First-principles data

## Gd₂MoO₆ in I4₁/acd, at 300 K
DFT (r2SCAN) results
phonon frequency below which 50% of the heat is carried for a grain size of 100 nm: 124 cm⁻¹
phonon frequency below which 90% of the heat is carried for a grain size of 100 nm: 476 cm⁻¹

## Y₂MgMnO₆ in P2₁/c, at 600 K
r2SCAN+U results
phonon frequency below which 50% of the heat is carried for a grain size of 100 nm: 88 cm⁻¹
phonon frequency below which 90% of the heat is carried for a grain size of 100 nm: 337 cm⁻¹

## CdZn2S3 in Cc, at 600 K
DFT (r2SCAN) results
phonon frequency below which 50% of the heat is carried for a grain size of 100 nm: 46 cm⁻¹
phonon frequency below which 90% of the heat is carried for a grain size of 100 nm: 125 cm⁻¹

## GaAlS₃ in Cmc2₁, at 300 K
r2SCAN+rVV10 results
phonon frequency below which 50% of the heat is carried for a grain size of 100 nm: 90 cm⁻¹
phonon frequency below which 90% of the heat is carried for a grain size of 100 nm: 181 cm⁻¹

## KNdGeS₄ in P2₁, at 600 K
r2SCAN+rVV10 results
phonon frequency below which 50% of the heat is carried for a grain size of 100 nm: 34 cm⁻¹
phonon frequency below which 90% of the heat is carried for a grain size of 100 nm: 160 cm⁻¹

## CaTaSbO₆ in P3̄1c, at 600 K
DFT (r2SCAN) results
phonon frequency below which 50% of the heat is carried for a grain size of 100 nm: 73 cm⁻¹
phonon frequency below which 90% of the heat is carried for a grain size of 100 nm: 218 cm⁻¹

## PdInTaO₆ in P4₂nm, at 600 K
DFT (r2SCAN) results
phonon frequency below which 50% of the heat is carried for a grain size of 100 nm: 84 cm⁻¹
phonon frequency below which 90% of the heat is carried for a grain size of 100 nm: 208 cm⁻¹

## YSnF₇ in P2₁/c, at 300 K
DFT (r2SCAN) results
phonon frequency below which 50% of the heat is carried for a grain size of 100 nm: 50 cm⁻¹
phonon frequency below which 90% of the heat is carried for a grain size of 100 nm: 202 cm⁻¹